First-principles data

| Formula | Space group | Method | Remark | Maximum zone-center phonon frequency (no LO-TO splitting) [cm-1] |
|---|---|---|---|---|
| Ba₂SrSnS₄ | Imma | r2SCAN+rVV10 | has imaginary modes; without LO-TO splitting | 244 |